With a learned potential, harmonic, at constant volume, on a structure that the potential relaxed and DFT didn't, we obtain for PtO<sub>2</sub> (Pa-3) a constant-volume heat capacity C<sub>V</sub> at 298 K (MLIP, harmonic approximation) of 51.3 J/(mol K).

Calculations on defect chalcopyrite CdAl2Se4 (I-4) with a learned potential, harmonic, at constant volume, on a structure that the potential relaxed and DFT didn't yield a constant-volume heat capacity C<sub>V</sub> at 298 K (MLIP, harmonic approximation) of 158.9 J/(mol K).

With a learned potential, harmonic, at constant volume, on a structure that the potential relaxed and DFT didn't, we obtain for Be<sub>2</sub>ZnP<sub>2</sub> (P-3m1) a constant-volume heat capacity C<sub>V</sub> at 298 K (MLIP, harmonic approximation) of 101.5 J/(mol K).

With a learned potential, harmonic, at constant volume, on a structure that the potential relaxed and DFT didn't, we obtain for RbNaCu<sub>2</sub>O<sub>4</sub> (Cmmm) a constant-volume heat capacity C<sub>V</sub> at 298 K (MLIP, harmonic approximation) of 156.0 J/(mol K).

Calculations on Sr3CdZn5O9 (Cc) with a learned potential, harmonic, at constant volume, on a structure that the potential relaxed and DFT didn't yield a constant-volume heat capacity C<sub>V</sub> at 298 K (MLIP, harmonic approximation) of 371 J/(mol K).

Calculations on YAg<sub>2</sub>Zn<sub>3</sub> (P6/mmm) (element: Y) with PET-MAD, harmonic, at constant volume, on a structure that the potential relaxed and DFT didn't yield a constant-volume heat capacity C<sub>V</sub> at 298 K (MLIP, harmonic approximation) of 144.6 J/(mol K).

Calculations on NiCoF<sub>4</sub> (Cmmm) with a learned potential, harmonic, at constant volume, on a structure that the potential relaxed and DFT didn't yield a constant-volume heat capacity C<sub>V</sub> at 298 K (MLIP, harmonic approximation) of 125.4 J/(mol K).

Calculations on CsBi<sub>5</sub>S<sub>8</sub> (C2/m) with a learned potential, harmonic, at constant volume, on a structure that the potential relaxed and DFT didn't yield a constant-volume heat capacity C<sub>V</sub> at 298 K (MLIP, harmonic approximation) of 333 J/(mol K).

With a learned potential, harmonic, at constant volume, on a structure that the potential relaxed and DFT didn't, we obtain for BaVO3F (Pnma) a constant-volume heat capacity C<sub>V</sub> at 298 K (MLIP, harmonic approximation) of 117.0 J/(mol K).

Calculations on LiYSb<sub>2</sub> (P4/nmm) with PET-MAD, harmonic, at constant volume, on a structure that the potential relaxed and DFT didn't yield a constant-volume heat capacity C<sub>V</sub> at 298 K (MLIP, harmonic approximation) of 93.6 J/(mol K).

With PET-MAD, harmonic, at constant volume, on a structure that the potential relaxed and DFT didn't, we obtain for Ti<sub>3</sub>Ta<sub>2</sub>Mo<sub>2</sub>Zn (P4/mmm) a constant-volume heat capacity C<sub>V</sub> at 298 K (MLIP, harmonic approximation) of 188.0 J/(mol K).

Calculations on Sc3RuRh2Sn3 (P-62m) (element: Sn) with a learned potential, harmonic, at constant volume, on a structure that the potential relaxed and DFT didn't yield a constant-volume heat capacity C<sub>V</sub> at 298 K (MLIP, harmonic approximation) of 212.4 J/(mol K).

Calculations on K<sub>3</sub>Au<sub>3</sub>Bi<sub>2</sub> (R-3m) with a learned potential, harmonic, at constant volume, on a structure that the potential relaxed and DFT didn't yield a constant-volume heat capacity C<sub>V</sub> at 298 K (MLIP, harmonic approximation) of 196.0 J/(mol K).

Calculations on Zn<sub>2</sub>GeSiN<sub>4</sub> (Pc) (element: Ge) with a learned potential, harmonic, at constant volume, on a structure that the potential relaxed and DFT didn't yield a constant-volume heat capacity C<sub>V</sub> at 298 K (MLIP, harmonic approximation) of 131.2 J/(mol K).

With a learned potential, harmonic, at constant volume, on a structure that the potential relaxed and DFT didn't, we obtain for InAlO3 (R3m) a constant-volume heat capacity C<sub>V</sub> at 298 K (MLIP, harmonic approximation) of 88.0 J/(mol K).

With a learned potential, harmonic, at constant volume, on a structure that the potential relaxed and DFT didn't, we obtain for CoNiIrBe3 (Cmcm) (element: Ni) a constant-volume heat capacity C<sub>V</sub> at 298 K (MLIP, harmonic approximation) of 118.2 J/(mol K).